DFT results

La₂YLuO₆ (space group P3m1) / MACE-MPA-0 (machine-learned potential) / unit-cell volume 149.8 Å³ / number of formula units Z 1
SrCaTbBiO₆ (space group P2₁) / r2SCAN+rVV10 / unit-cell volume 285.8 Å³ / number of atoms in the cell 20
KNaPu₂Br₈ (space group P2/m) / r2SCAN+rVV10 / unit-cell volume 419.6 Å³ / number of formula units Z 1
Lu4La2Mn23 (space group Imm2) / DFT (PBE) / unit-cell volume (Z = 2) 864.8 Å³
tetragonal PdO (space group P4₂/mmc) / r2SCAN meta-GGA / unit-cell volume (4 atoms) 50.04 Å³
MgHgS₂ (space group R-3m) / MACE-MPA-0 (machine-learned potential) / unit-cell volume (hexagonal axes) 300.4 Å³ / number of formula units Z 3 / volume per atom 25.03 Å³
TiNbSi₄ (space group C2/m) / MACE-MPA-0 (machine-learned potential) / unit-cell volume 351.0 Å³ / number of atoms in the cell 24
CaEu₃Sn₈ (space group P-3m1) / r2SCAN meta-GGA / unit-cell volume (12 atoms) 374.0 Å³
CsLi₂Re₃O₁₂ (space group R-3c) / r2SCAN meta-GGA / unit-cell volume (hexagonal axes) 1965 Å³ / number of atoms in the cell 108
TiSiO₄ (space group P321) / DFT-LDA / unit-cell volume 203.8 Å³ / number of formula units Z 2
Ta₅Ti₂Ru₇ (space group P4/mmm) / DFT (PBEsol) / unit-cell volume 211.4 Å³ / number of atoms in the cell 14
Heusler VCo₂Si / HSE12s / unit-cell volume (Z = 4) 182.1 Å³ / volume per atom 11.38 Å³
SnB (space group R3m) / DFT (PBEsol) / unit-cell volume (hexagonal axes, Z = 6) 193.5 Å³
TbNiGa2 (space group Cmcm) / r2SCAN meta-GGA / unit-cell volume 274.7 Å³ / number of formula units Z 4 / volume per atom 17.17 Å³
TiNi2Ga (space group P4/mmm) / r2SCAN+rVV10 / unit-cell volume 50.43 Å³ / number of atoms in the cell 4
PbGe₂Se₂Te (space group P3m1) / DFT (PBEsol) / unit-cell volume 151.8 Å³ / number of atoms in the cell 6
SnGeSi₆ (space group R3m) / r2SCAN meta-GGA / unit-cell volume (hexagonal axes, 24 atoms) 529.8 Å³ / volume per atom 22.08 Å³
Zr₄Pt₂CN (space group P-3m1) / r2SCAN+SOC / unit-cell volume (8 atoms) 128.9 Å³
Pd2AuSn (space group Fm-3m) / MACE-MPA-0 (machine-learned potential) / unit-cell volume 278.5 Å³ / number of atoms in the cell 16
La3In2Ga (space group P-3m1) / r2SCAN meta-GGA / unit-cell volume 177.6 Å³ / number of formula units Z 1 / volume per atom 29.61 Å³
La₂Hg₃Sn₃ (space group Pmmm) / r2SCAN meta-GGA / unit-cell volume (Z = 1) 215.2 Å³
YCo₂Ga₂ (space group P4/nmm) / MACE-MPA-0 (machine-learned potential) / unit-cell volume 161.5 Å³ / number of formula units Z 2 / volume per atom 16.15 Å³
K₂AgAs (space group Cmcm) / r2SCAN meta-GGA / unit-cell volume (16 atoms) 475.5 Å³ / volume per atom 29.72 Å³
HfVO₃ (space group P6₃/mmc) / r2SCAN+U / unit-cell volume (10 atoms) 125.1 Å³
MgZn₄STe₄ (space group I-4) / LDA+U / unit-cell volume 514.5 Å³ / number of formula units Z 2
In2AsP (space group P3m1) / PBE+D3 / unit-cell volume 111.3 Å³ / number of formula units Z 1 / volume per atom 27.83 Å³
Ti₃SnO₈ (space group Immm) / rigid-ion Morse (force field) / unit-cell volume (Z = 2) 260.2 Å³ / volume per atom 10.84 Å³
Sr6TiMnSn2O14 (space group Amm2) / DFT (PBEsol) / unit-cell volume (Z = 2) 634.4 Å³ / volume per atom 13.22 Å³
K₂CoO₂ (space group P2₁/c) / r2SCAN+U / unit-cell volume 381.0 Å³ / number of formula units Z 4
MgCuZn₃O₅ (space group Imm2) / SOGGA / unit-cell volume 233.5 Å³ / number of formula units Z 2 / volume per atom 11.67 Å³
Ga₃N₂As (space group Imm2) / DFT (PBEsol) / unit-cell volume (12 atoms) 173.1 Å³
AgCu₄NiSn₂ (space group Pmm2) / r2SCAN meta-GGA / unit-cell volume 116.9 Å³ / number of formula units Z 1